DFT results

Sc5Bi4Se(001) surface (space group I4/mmm) by r²SCAN (remark: on the second side of (001), next to Sc) -> r2SCAN CO2* dissociation barrier 1.49 eV, r2SCAN E_act for surface dissociation of CO2 (gas-phase initial state) 0.955 eV, transition-state (TS) energy for CO2 splitting at the r2SCAN level 0.95 eV